Al0.9375Ga0.0625P/GaP on GaP(001); HSE06 + spin-orbit coupling; electron barrier from the first layer into the second: 0.572 eV; hole barrier from the first layer into the second: -0.557 eV; calculated first layer's gap: 2.203 eV; calculated second layer's gap: 2.218 eV
LaGaO3/NaTaO3 on SrTiO3(001); a dielectric-dependent hybrid + spin-orbit coupling (remark: this method failed a lab check: barrier for electrons); electron barrier from the first layer into the second: -1.54 eV
InAlN (In fraction 0.1875)/AlGaN (Al fraction 0.9375) interface (substrate: GaN(0001)); HSE06 + spin-orbit coupling; electron barrier from the first layer into the second: 0.951 eV; calculated first layer's gap: 3.668 eV; calculated second layer's gap: 4.930 eV
β-(In0.125Ga0.875)2O3/β-(Al0.625Ga0.375)2O3 interface (substrate: β-Ga2O3(010)); a dielectric-dependent hybrid + spin-orbit coupling; electron barrier from the first layer into the second: 1.489 eV; calculated first layer's gap: 4.846 eV; calculated second layer's gap: 6.367 eV
MgS0.8125Te0.1875/CdS0.875Te0.125 on InP(001); HSE06 + spin-orbit coupling; electron barrier from the first layer into the second: -1.40 eV; hole barrier from the first layer into the second: -0.251 eV; calculated first layer's gap: 3.28 eV; calculated second layer's gap: 1.63 eV
GaAsSb (Sb fraction 0.25)/GaAsSb (Sb fraction 0.375) interface (substrate: InP(001)); HSE06 + spin-orbit coupling; electron barrier from the first layer into the second: 0.089 eV; hole barrier from the first layer into the second: -0.053 eV; calculated first layer's gap: 0.600 eV; calculated second layer's gap: 0.637 eV
Al0.375Ga0.625As0.75P0.25/In0.8125Al0.1875P on GaAs(001); HSE06 + spin-orbit coupling; electron barrier from the first layer into the second: -0.209 eV; hole barrier from the first layer into the second: 0.204 eV; calculated first layer's gap: 1.878 eV; calculated second layer's gap: 1.874 eV
β-Al1.25Ga0.75O3/β-Al0.75Ga1.25O3 on β-Al0.75Ga1.25O3(−201); a dielectric-dependent hybrid + spin-orbit coupling; electron barrier from the first layer into the second: -0.477 eV; calculated first layer's gap: 6.578 eV; calculated second layer's gap: 5.946 eV
AlAs/In0.3125Al0.6875As0.6875P0.3125 interface (substrate: GaAs(001)); HSE06 + spin-orbit coupling; electron barrier from the first layer into the second: 0.077 eV; hole barrier from the first layer into the second: -0.149 eV; calculated first layer's gap: 1.971 eV; calculated second layer's gap: 1.899 eV
Y0.5Bi0.5ScO3/Ba0.5Ca0.5Zr0.25Hf0.75O3 interface (substrate: SrZr0.75Sn0.25O3(001)); a dielectric-dependent hybrid + spin-orbit coupling (remark: this method failed a lab check: barrier for electrons); electron barrier from the first layer into the second: 0.562 eV
InGaSb (In fraction 0.5)/In0.25Al0.25Ga0.5As0.5Sb0.5 interface (substrate: GaSb(001)); HSE06 + spin-orbit coupling; electron barrier from the first layer into the second: -0.0912 eV; hole barrier from the first layer into the second: 0.447 eV; calculated first layer's gap: 0.328 eV; calculated second layer's gap: 0.684 eV
In0.875Al0.125As0.25P0.75/InP interface (substrate: InP(001)); HSE06 + spin-orbit coupling; electron barrier from the first layer into the second: -0.049 eV; hole barrier from the first layer into the second: 0.079 eV; calculated first layer's gap: 1.354 eV; calculated second layer's gap: 1.384 eV